Crystal  Space group  Functional  Result
Na-Sr compound NaSr₂  I4/mmm  r2SCAN meta-GGA  field gradient Vzz (Na) -0.12 ×10²¹ V/m²; field gradient's asymmetry (Na) 0.00; quadrupole coupling size (Na) 0.296 MHz; highest NQR line (Na) 0.148 MHz; field gradient Vzz (Sr) -0.13 ×10²¹ V/m²; field gradient's asymmetry (Sr) 0.00
Ti-Mn-Ir compound Ti₂MnIr  P4/mmm  r2SCAN meta-GGA  field gradient Vzz (Ti) 0.07 ×10²¹ V/m²; field gradient's asymmetry (Ti) 0.00; quadrupole coupling size (Ti) 0.391 MHz; highest NQR line (Ti) 0.084 MHz; field gradient Vzz (Mn) 2.94 ×10²¹ V/m²; field gradient's asymmetry (Mn) 0.00
lanthanum magnesium phosphide LaMg₃P₃  R-3  r2SCAN meta-GGA  field gradient Vzz (La) -2.42 ×10²¹ V/m²; field gradient's asymmetry (La) 0.00; quadrupole coupling size (La) 12.1 MHz; highest NQR line (La) 2.59 MHz; field gradient Vzz (Mg) -0.76 ×10²¹ V/m²; field gradient's asymmetry (Mg) 0.46
Ni-Rh-Ga compound Ni₃Rh₃Ga₂  Pmmm  r2SCAN meta-GGA  field gradient Vzz (Ga) -2.80 ×10²¹ V/m²; field gradient's asymmetry (Ga) 0.36; quadrupole coupling size (Ga) 11.6 MHz; highest NQR line (Ga) 5.91 MHz